Calculated properties

With LDA, we obtain for ZrBiSe (zirconium bismuth selenide) [Immm] a minimum optical phonon frequency ω_min at the Γ point (imaginary modes negative) of 43.10 cm^-1. With PBEsol, we obtain for SrCaGe2Se4 [P2/m] (-2.4% biaxial strain in the (001) plane) a minimum optical phonon frequency ω_min at the Γ point (imaginary modes negative) of 58.89 cm^-1, an ε∞ (isotropic average) of 10.70 and a polarization-averaged long-wavelength refractive index of 3.271. With PBEsol, we obtain for intermetallic Cr2Co [Fd-3m] (-1% biaxial strain in the (111) plane) a minimum optical phonon frequency ω_min at the Γ point (imaginary modes negative) of 140.1 cm^-1. With r2SCAN, we obtain for intermetallic MnRh2Ga [Fm-3m] (+1.5% uniaxial strain along [001], other dimensions held) a minimum optical phonon frequency ω_min at the Γ point (imaginary modes negative) of 177.5 cm^-1. With HSE06, we obtain for intermetallic Nb2Ni [I4/mcm] (+0.8% biaxial strain in the (100) plane) a minimum optical phonon frequency ω_min at the Γ point (imaginary modes negative) of 18.20 cm^-1. With r2SCAN, we obtain for K3RbBeAs2 (potassium rubidium beryllium arsenide) [R3m] (on the lattice of K3RbBeP2) a minimum optical phonon frequency ω_min at the Γ point (imaginary modes negative) of 38.38 cm^-1, an ε∞ (isotropic average) of 4.223 and a polarization-averaged long-wavelength refractive index of 2.055. With HSE06, we obtain for Ta2WSiC4 [P3m1] (-0.8% biaxial strain in the (0001) plane) a minimum optical phonon frequency ω_min at the Γ point (imaginary modes negative) of 57.10 cm^-1. Calculations on Ag2HfCl6 (silver hafnium chloride) [R-3] with r2SCAN yield a minimum optical phonon frequency ω_min at the Γ point (imaginary modes negative) of 30.45 cm^-1, an ε∞ (isotropic average) of 3.652, a polarization-averaged long-wavelength refractive index of 1.911 and a ne − no of 0.022. With BEEF-vdW, we obtain for HfCo2Ga [Fm-3m] a minimum optical phonon frequency ω_min at the Γ point (imaginary modes negative) of 183.2 cm^-1. Calculations on In4GaAs2Sb3 [R3m] with PET-OMat-S (machine-learned potential) yield a minimum optical phonon frequency ω_min at the Γ point (imaginary modes negative) of 24.96 cm^-1. Calculations on Ta2SiGe [Pmmm] with PET-OMAD-S (machine-learned potential) yield a minimum optical phonon frequency ω_min at the Γ point (imaginary modes negative) of -102.3 cm^-1. With SevenNet-l3i5 (machine-learned potential), we obtain for intermetallic TaNbRu4Pt2 [I4/mmm] a minimum optical phonon frequency ω_min at the Γ point (imaginary modes negative) of -38.41 cm^-1. Calculations on BeZn3STe3 [R3m] with r2SCAN yield a minimum optical phonon frequency ω_min at the Γ point (imaginary modes negative) of 38.40 cm^-1. Calculations on disodium peroxide [P6_3/mmc] (at 4.5 GPa) with r2SCAN yield a minimum optical phonon frequency ω_min at the Γ point (imaginary modes negative) of 128.7 cm^-1, an ε∞ (isotropic average) of 2.495, a polarization-averaged long-wavelength refractive index of 1.580 and a ne − no of 0.215. Calculations on In5N2P2As [R3m] (+1.6% biaxial strain in the (0001) plane) with r2SCAN yield a minimum optical phonon frequency ω_min at the Γ point (imaginary modes negative) of 34.92 cm^-1. With PBEsol, we obtain for SrPdBi2O6 [R3] a minimum optical phonon frequency ω_min at the Γ point (imaginary modes negative) of 80.05 cm^-1. With LDA, we obtain for Na2ScGaS4 (sodium scandium gallium sulfide) [I-4] a minimum optical phonon frequency ω_min at the Γ point (imaginary modes negative) of 87.02 cm^-1, an ε∞ (isotropic average) of 4.741, a polarization-averaged long-wavelength refractive index of 2.177 and a ne − no of -0.033. With HSE06, we obtain for cobalt monosilicide [Pnma] a minimum optical phonon frequency ω_min at the Γ point (imaginary modes negative) of 138.9 cm^-1. With PBEsol, we obtain for FeZn2 [Cmcm] a minimum optical phonon frequency ω_min at the Γ point (imaginary modes negative) of 86.44 cm^-1. Calculations on intermetallic MgTiGa2 [P4/mmm] with WC yield a minimum optical phonon frequency ω_min at the Γ point (imaginary modes negative) of 150.4 cm^-1. With MACE-MPA-0 (machine-learned potential), we obtain for CdMnTe2 [Pmm2] (on the lattice of CdZnTe2) a minimum optical phonon frequency ω_min at the Γ point (imaginary modes negative) of 21.44 cm^-1. With PET-OMat-S (machine-learned potential), we obtain for Sc2C [P-3m1] a minimum optical phonon frequency ω_min at the Γ point (imaginary modes negative) of 198.3 cm^-1. Calculations on CsRbCd2P2 (cesium rubidium cadmium phosphide) [P4mm] (+1.6% biaxial strain in the (001) plane) with PBEsol yield a minimum optical phonon frequency ω_min at the Γ point (imaginary modes negative) of 61.35 cm^-1. Calculations on CuHg2InTeS3 [P1] (on the lattice of CuHg2GaTeS3) with PBEsol yield a minimum optical phonon frequency ω_min at the Γ point (imaginary modes negative) of 24.83 cm^-1. With r²SCAN+D3(BJ)-ATM, we obtain for BaZrSb2O8 [P-3m1] a minimum optical phonon frequency ω_min at the Γ point (imaginary modes negative) of -63.22 cm^-1, an ε∞ (isotropic average) of 3.360, a polarization-averaged long-wavelength refractive index of 1.833 and a ne − no of -0.022. Calculations on Cu2MnSiS3Te [Cm] with r2SCAN (remark: not the ground state) yield a minimum optical phonon frequency ω_min at the Γ point (imaginary modes negative) of 60.00 cm^-1. With HSE06+D3(BJ), we obtain for HfOHI [R-3m] a minimum optical phonon frequency ω_min at the Γ point (imaginary modes negative) of 58.91 cm^-1. Calculations on Cd2OTe [I-42d] with PBEsol yield a minimum optical phonon frequency ω_min at the Γ point (imaginary modes negative) of 39.19 cm^-1. With PET-OMat-S (machine-learned potential), we obtain for Cd4HgS4Te [Imm2] (+1% biaxial strain in the (001) plane) a minimum optical phonon frequency ω_min at the Γ point (imaginary modes negative) of 27.23 cm^-1. With HSE06, we obtain for intermetallic HfMnRu2 [P4/mmm] a minimum optical phonon frequency ω_min at the Γ point (imaginary modes negative) of 128.8 cm^-1. With PBEsol, we obtain for calcium zirconium trioxide [R-3] a minimum optical phonon frequency ω_min at the Γ point (imaginary modes negative) of 159.4 cm^-1, an ε∞ (isotropic average) of 4.143, a polarization-averaged long-wavelength refractive index of 2.035 and a ne − no of -0.141. Measurements on CaZrO3 (orthorhombic perovskite, Pnma) find a refractive index of 2.06 (at 589 nm, greatest principal value). Calculations on ScGaAl2N4 [P-42m] with PET-MAD-S 1.6+D3(BJ) (machine-learned potential) yield a minimum optical phonon frequency ω_min at the Γ point (imaginary modes negative) of 219.3 cm^-1, a κl,avg (300 K) of 84.11 W/m-K, a κ_lat ⊥ c at 300 K of 85.13 W/m-K, a lattice thermal conductivity κL along c at 300 K of 82.07 W/m-K and a mean κ_lat of the monoisotopic crystal at T = 300 K of 86.51 W/m-K.